Compound, Space group, Method, "Unit-cell volume (hexagonal axes, 24 atoms) [Å³]"
rhombohedral C3 N1 Ti2 V2, R-3m, vdW-DF2, 238.3